{"formula": "Ag2GaBTe4", "sg": "I-4", "xc": "HSE06", "net magnetic moment [μB/formula unit]": 0.00}
{"formula": "monoclinic TlCuAsBr₆", "sg": "No. 5", "xc": "r²SCAN+rVV10", "total magnetic moment per formula unit [μB]": 0.00}